Simulation summary

RbAlSe2 [I4/mcm] was studied in PET-OMAD-S (machine-learned potential), where its volume of the unit cell equals 434.8 Å³ and its number of atoms in the cell equals 16. Within r2SCAN meta-GGA, MnPdPtIn [I-4m2] is found to have a unit cell volume of 130.1 Å³ and a number of formula units Z of 2. Within DFT (PBE), EuMgPd₂ [No. 225] is found to have a volume of the unit cell (Z = 4) of 327.0 Å³ and a volume per atom of 20.44 Å³. Within HSE06 hybrid DFT, Ba3MgO [Pm-3m] is found to have a unit cell volume (5 atoms) of 176.3 Å³. BN [P-6m2] was studied in optB86b-vdW, where its unit cell volume equals 19.24 Å³ and its number of atoms in the cell equals 2. CGe2Si5 [I-42m] was studied in HSE06 hybrid DFT, where its unit-cell volume equals 281.8 Å³, its number of atoms in the cell equals 16 and its volume per atom equals 17.61 Å³. Cu₃HgTe₄ [No. 215] was studied in DFT-LDA, where its volume of the unit cell (8 atoms) equals 179.6 Å³. Nb₂Pt₂S₆SeTe [No. 8] was studied in GFN1-xTB (tight binding) (remark: doubtful: it relaxed to a cell whose proportions differ from the given one's by over 8%), where its unit cell volume equals 402.5 Å³, its number of formula units Z equals 2 and its volume per atom equals 16.77 Å³. Within r2SCAN meta-GGA, CrLiO₂ [No. 227] is found to have a unit cell volume (Z = 16) of 553.0 Å³ and a volume per atom of 8.640 Å³. Within r²SCAN+rVV10, ClGdO [No. 166] is found to have a volume of the unit cell (hexagonal axes) of 357.5 Å³ and a number of formula units Z of 6. Within OFR2, chalcopyrite AgInTe₂ is found to have a volume of the conventional unit cell of 529.2 Å³, a number of atoms in the cell of 16 and a volume per atom of 33.08 Å³. GaVO4 [I41/a] was studied in HSE06 hybrid DFT (remark: doubtful: it relaxed to a cell whose proportions differ from the given one's by over 8%), where its cell volume equals 318.7 Å³ and its number of atoms in the cell equals 24.